Formula & Space group & System & Functional & Remark & Result & measured \\
\hline
P$\bar{6}$m2 WC(11$\bar{2}$0) grown on Pnma SrCO$_3$(001), fit 3 & - & - & r2SCAN+rVV10 & - & shortest distance across 2.22 Å; interface dipole 4.12 eV & - \\
C2H4CdIN5 & P21/c & - & r2SCAN+rVV10 & - & layer spacing in the crystal 6.66 Å; shortest contact between layers 2.66 Å & - \\
Al$_3$FeTc$_2$ & Pmmm & - & r2SCAN meta-GGA & - & shear modulus 66 GPa; Young's modulus 175 GPa & - \\
Al$_4$InNP$_4$ & R3m & - & GFN1-xTB (tight binding) & - & volume 20.8 Å³/atom & - \\
Pt3Ge & I4/mcm & - & r2SCAN meta-GGA & - & energy of formation -0.06 eV/atom & - \\
SrCaIrGa & R3m & - & r2SCAN+rVV10 & - & quadrupole coupling size (Ca) 0.193 MHz; highest NQR line (Ca) 0.041 MHz; field gradient Vzz (Ga) 12.6 ×10²¹ V/m²; field gradient's asymmetry (Ga) 0.00; quadrupole coupling size (Ga) 52.3 MHz; highest NQR line (Ga) 26.1 MHz & - \\
Mo$_2$N$_7$Sr$_5$ & P$\bar{1}$ & $\mathrm{C_{N}}$, most favourable growth environment for this defect, position 2i, (x, y, z) = (0.03, 0.55, 0.82) & r2SCAN with HSE06 band edges & - & formation energy with Fermi level at valence band top (charge 0) 0.94 eV; formation energy with Fermi level at valence band top (charge -1) 1.99 eV & - \\
brown phase BaCuNd$_2$O$_5$ & - & - & r2SCAN meta-GGA & 4f levels left out & calculated least direct gap 2.48 eV & - \\
La$_2$Se$_3$ & P2$_1$/m & (001) face, 8.4-Å-thick slab & HSE06 hybrid DFT & - & calculated band gap 1.76 eV & bulk La2Se3 (I-43d): band gap 2.3 eV \\
ScNiZn & Cmcm & - & r2SCAN meta-GGA & - & plasma energy (a) 5.7 eV; plasma energy (b) 4.2 eV; plasma energy (c) 4.2 eV & - \\
HfP$_2$S$_6$ & P4$_2$/m & - & r2SCAN meta-GGA & - & cohesive energy with spin-orbit coupling 4.15 eV/atom & - \\
Mg2ZnO3 & P-3m1 & N on O's site, site 2d at 1/3 2/3 0.83 & r2SCAN with HSE06 band edges & - & transition level above valence band (0/-1) 1.98 eV; transition level below conduction band (0/-1) 2.99 eV & - \\